Calculated properties

Task: estimate the PBEsol result for MgSe2TeZn2 (P3m1).
Answer: lowest zone-center optical phonon frequency (negative if imaginary) 36.37 cm⁻¹, coefficient of linear expansion at 300 K averaged over the three principal axes 6.417 ×10⁻⁶ K⁻¹, Gruneisen gamma at 300 K 0.665, molar heat capacity at constant pressure and 300 K 142.08 J/(mol K) and entropy at 298.15 K 223.26 J/(mol K)

Task: estimate the PBEsol result for 2H-CuO2Y.
Answer: lowest zone-center optical phonon frequency (negative if imaginary) 36.05 cm⁻¹, molar heat capacity at constant pressure and 300 K 81.28 J/(mol K) and entropy at 298.15 K 100.16 J/(mol K)